We ran r2SCAN+rVV10 on alpha-Hf(HPO4)2·H2O and found that its constant-volume heat capacity at 50 K is 38 J/(mol K), its constant-volume heat capacity at 100 K is 96 J/(mol K), its constant-volume heat capacity at 200 K is 176 J/(mol K), its constant-volume heat capacity at 298 K is 227 J/(mol K), its constant-volume heat capacity at 600 K is 307 J/(mol K) and its constant-volume heat capacity at 1000 K is 346 J/(mol K).
We ran r²SCAN on WPdB (Cmcm) and found that its E above hull is 68 meV/atom, its cohesion energy is 6.31 eV per atom, its D(E_F) is 0.38 per eV per atom, its unrenormalised electronic heat capacity coefficient is 2.67 mJ/(mol K²), its density is 14.07 g cm⁻³ and its formation energy with SOC is -0.213 eV per atom.
When V2MoSe4Te2 (P-6m2) is calculated with PBEsol+DMFT, the electronic specific heat coefficient is 35.775 mJ/(mol K²).
We ran r²SCAN on LaAg2 (Imma) and found that its E above hull is 0.0 meV/atom, its cohesion energy is 3.52 eV per atom, its D(E_F) is 0.80 per eV per atom, its unrenormalised electronic heat capacity coefficient is 5.64 mJ/(mol K²) and its density is 8.04 g cm⁻³.
We ran r²SCAN on YCoGe (Pnma) and found that its constant-volume heat capacity at 50 K is 19.2 J/(mol K), its constant-volume heat capacity at 100 K is 48.6 J/(mol K), its constant-volume heat capacity at 200 K is 66.6 J/(mol K), its constant-volume heat capacity at 298 K is 70.8 J/(mol K), its constant-volume heat capacity at 600 K is 73.8 J/(mol K) and its constant-volume heat capacity at 1000 K is 74.4 J/(mol K).
We ran r²SCAN on Nb3WMo4 (P4/mmm) and found that its E above hull is 1 meV/atom, its cohesion energy is 6.34 eV per atom, its D(E_F) is 0.52 per eV per atom, its unrenormalised electronic heat capacity coefficient is 9.84 mJ/(mol K²), its density is 10.7 g cm⁻³ and its formation energy with SOC is -0.118 eV per atom.
When SrMgNi(PO4)2 (P-1) is calculated with r2SCAN+U, the constant-volume heat capacity at 50 K is 30 J/(mol K), the constant-volume heat capacity at 100 K is 88 J/(mol K), the constant-volume heat capacity at 200 K is 170 J/(mol K), the constant-volume heat capacity at 298 K is 218 J/(mol K), the constant-volume heat capacity at 600 K is 283 J/(mol K) and the constant-volume heat capacity at 1000 K is 308 J/(mol K).
When Zr5Cr (P4/mmm) is calculated with r²SCAN, the E above hull is 105 meV/atom, the cohesion energy is 5.22 eV per atom, the D(E_F) is 1.18 per eV per atom, the unrenormalised electronic heat capacity coefficient is 16.62 mJ/(mol K²) and the density is 6.36 g cm⁻³.
When SrAuZn (P-6m2) is calculated with r²SCAN, the E above hull is 0.0 meV/atom, the cohesion energy is 2.85 eV per atom, the D(E_F) is 0.51 per eV per atom, the unrenormalised electronic heat capacity coefficient is 3.60 mJ/(mol K²), the density is 7.72 g cm⁻³ and the formation energy with SOC is -0.627 eV per atom.
We ran PBEsol+DMFT on HfZrCoNi (Amm2) and found that its electronic specific heat coefficient is 8.328 mJ/(mol K²).
When ordered LaGe0.5Si0.5 (Amm2) is calculated with r²SCAN, the E above hull is 25 meV/atom, the cohesion energy is 4.96 eV per atom, the D(E_F) is 0.50 per eV per atom, the unrenormalised electronic heat capacity coefficient is 2.36 mJ/(mol K²) and the density is 5.94 g cm⁻³.
When YAuSi3 (P2/m) is calculated with r²SCAN, the E above hull is 97 meV/atom, the cohesion energy is 4.77 eV per atom, the D(E_F) is 0.25 per eV per atom, the unrenormalised electronic heat capacity coefficient is 3.00 mJ/(mol K²), the density is 6.58 g cm⁻³ and the formation energy with SOC is -0.476 eV per atom.
We ran r2SCAN, harmonic, at constant volume on KNa2P9 (P1) (element: P) and found that its molar heat capacity at constant volume at 298 K (harmonic, r²SCAN) is 262 J/(mol K).
We ran r²SCAN on Rh2PtZn (I-4m2) and found that its E above hull is 50 meV/atom, its cohesion energy is 4.77 eV per atom, its D(E_F) is 0.79 per eV per atom, its unrenormalised electronic heat capacity coefficient is 7.40 mJ/(mol K²), its density is 13.83 g cm⁻³ and its formation energy with SOC is -0.261 eV per atom.
When Y3GaTe2 (C2/m) is calculated with r2SCAN, harmonic, the ratio of upper to lower edge energy of the lowest-energy phonon gap with the r2SCAN meta-GGA (taken as 1 if gapless) is 1, the phonon zero-point energy computed with the r2SCAN functional is 23.1 meV/atom and the S_vib(298 K, r2SCAN) is 238.2 J/(mol K).
When ZnO (P63mc) is measured, the standard entropy is 43.64 J/(mol K) (single crystal, 298.15 K, calorimetry). When B1 zinc monoxide (ZnO) is calculated with r²SCAN, the phonon entropy S_ph(50 K) is 2.2 J/(mol K), the phonon entropy S_ph(100 K) is 11.2 J/(mol K), the phonon entropy S_ph(200 K) is 31.0 J/(mol K), the phonon entropy S_ph(298 K) is 46.8 J/(mol K), the phonon entropy S_ph(600 K) is 78.8 J/(mol K) and the phonon entropy S_ph(1000 K) is 103.6 J/(mol K).